Computed values

Formula	Space group	System	Functional	Result	measured
C₉H₁₀O₃	P2₁, #4	-	r2SCAN+rVV10	electron effective mass 2.10 m_e	-
Pd₅In₂Ge	Pbam, #55	-	DFT (r2SCAN)	nearest neighbours (Pd–Ge) 2.51 Å; nearest neighbours (Pd–In) 2.72 Å	-
Hf5ZnSnSb2	Cmcm	-	DFT (r2SCAN)	phonon-limited resistivity at 300 K along the best direction in r2SCAN 18.70 μΩ cm; ratio of the highest to the lowest resistivity by direction in r2SCAN 3.54; phonon-limited resistivity at 77 K by Ziman's formula in r2SCAN 6.71 μΩ cm; rise of the phonon-limited resistivity with temperature at 300 K in r2SCAN 0.349 % per K; Drude lifetime of the electrons at 300 K in r2SCAN 13.7 fs; plasma energy in r2SCAN 3.19 eV	-
PtAl2SnO6	R3	-	DFT (PBEsol)	lowest optical phonon at the zone centre (negative if imaginary) -195.2 cm⁻¹	-
LiY₂Ti₂O₅S₂	Immm, #71	-	hybrid DFT (HSE06)	calculated band gap 0.00 eV	-
Co₂Pd₂Ni₃(100) slab	Imm2, #44	3.9 Å thick	EAM (force field)	surface energy 1.99 J/m2	-
Zr₂IrAu	P4/mmm, #123	-	DFT (r2SCAN)	site moments (Zr) 0.13 μB; site moments (Ir) 0.06 μB	-
C₆H₇Cl₂N	P-1, #2	-	r2SCAN+rVV10	elastic constant (C11) 24.4 GPa; elastic constant (C12) 8.8 GPa; elastic constant (C13) 8.9 GPa; elastic constant (C22) 28.4 GPa; elastic constant (C23) 21.3 GPa; elastic constant (C33) 38.2 GPa	-
NH4I3	Pnma	-	r2SCAN+rVV10	formation energy -0.39 eV/atom	formation enthalpy -216 kJ/mol, or -0.28 eV/atom (orthorhombic)
YAuOTe	Cmme, #67	-	DFT (r2SCAN)	formation energy -1.98 eV/atom	-
alpha-quartz SiO₂	-	-	DFT (r2SCAN)	mean static permittivity 4.4; mean polar phonon 105 meV; mean phonon 71 meV	static permittivity 4.3 (quartz, 293 K)
Ta2PtS7	C2/m	-	r2SCAN+rVV10	elastic constant (C11) 34.3 GPa; elastic constant (C12) 7.9 GPa; elastic constant (C13) 18.7 GPa; elastic constant (C22) 189 GPa; elastic constant (C23) 28.8 GPa; elastic constant (C33) 90.8 GPa	-